DFT results

Sr3IrO6 (R-3) by r2SCAN => net magnetization 0.00 μB per atom
hexagonal Pd$_{2}$Ge (P$\bar{6}$2m) by r2SCAN => zero-point volume expansion 0.40 % of volume, V(300 K) 15.26 Å³/atom, density at 300 K 10.36 g cm⁻³, static bulk modulus B$_{0}$ 166 GPa, B(0 K) 162 GPa, B(300 K) 151 GPa; vs lab value: density 10.69 g/cm³ (Fe2P type, X-ray density)
NiAs-type CoSe (P63/mmc) by r2SCAN => net magnetization 0.70 μB per atom
rhombohedral ordered ZnSe$_{0.5}$S$_{0.5}$ (R3m), N substitutional on Se by HSE06 => (0/1−) level relative to the valence band maximum 0.10 eV, (0/1−) level's depth below the conduction band minimum 2.51 eV
rhombohedral K$_{3}$U$_{3}$VSe$_{8}$ (R$\bar{3}$m) by r2SCAN+rVV10 => U local moment 2.29 Bohr magnetons, V local moment 2.43 Bohr magnetons
tetragonal RaFe$_{2}$Se$_{4}$ (I4/m) by r2SCAN+rVV10 => nearest-neighbour Fe–Se distance 2.35 Å, nearest-neighbour Ra–Se distance 3.52 Å
rhombohedral Pd$_{3}$In$_{2}$Bi$_{2}$ (R$\bar{3}$m) by r2SCAN+rVV10 => bulk modulus 62 GPa
koettigite (Zn$_{3}$(AsO$_{4}$)$_{2}$·8H$_{2}$O) by r2SCAN+rVV10 => occupation n_3d per Zn atom 10, normalized first moment of the occupied Zn 3d projected density of states about the VBM -3.71 eV, occupation n_1s per H atom 0.4, normalized first moment of the occupied H 1s projected density of states about the VBM -7.15 eV, occupation n_4s per As atom 0.5, normalized first moment of the occupied As 4s projected density of states about the VBM -8.52 eV
orthorhombic Ag$_{2}$CuF$_{4}$ (Cmmm) by r2SCAN => energy above the convex hull 60 meV per atom, cohesive energy E$_{c}$ 3.28 eV per atom, ρ 5.25 g cm⁻³
NiCu4Au5 (P4/mmm) by r2SCAN => optical reflectivity R at 450 nm 54 %, optical reflectivity R at 550 nm 64 %, optical reflectivity R at 633 nm 70 %, optical reflectivity R at 650 nm 72 %
delafossite CuRhO$_{2}$, S substitutional on O, in the growth that favours it most by r2SCAN with HSE06 band edges => ΔH$_{f}$ (E$_{F}$ = E$_{VBM}$ + E$_{g}$/2) 1.22 eV
monoclinic NiTi$_{2}$O$_{2}$(PO$_{4}$)$_{2}$ (P2$_{1}$/c) by r2SCAN+U => Pugh's ratio B/G 1.85, longitudinal sound velocity 7.46 km/s, v$_{t}$ 4.18 km/s, Debye sound velocity v$_{D}$ 4.66 km/s, Debye temperature 614 K, minimal lattice thermal conductivity (k$_{min}$) 1.7 W m⁻¹ K⁻¹
hexagonal BaAlO(BO$_{3}$) (P$\bar{6}$) by derived from diffusion Monte Carlo on cohesion (with LDA's fixed nodes) and from the RPA on formation and cohesion (on r2SCAN's orbitals) => RPA underestimate of E$_{coh}$ 0.25 eV per atom
Ni$_{2}$Si$_{0.625}$Ge$_{0.375}$O$_{4}$ (Fd$\bar{3}$m), configurationally random alloy by r2SCAN+U => average Si–O bond length 1.66 Å, average Ge–O bond length 1.77 Å
B19 MoPt, -0.5% uniaxial strain along [100] by MEAM (force field) => ΔE vs. the undeformed cell 0.417 meV per atom, axial stress under uniaxial loading (tensile positive) -1.810 GPa
hexagonal La$_{3}$Mg$_{3}$PdAu$_{2}$ (P$\bar{6}$2m) by r2SCAN => energy width ΔE of the hyperbolic window 0.00 eV, avg. Im ε$_{inter}$ for λ from 800 to 2500 nm 36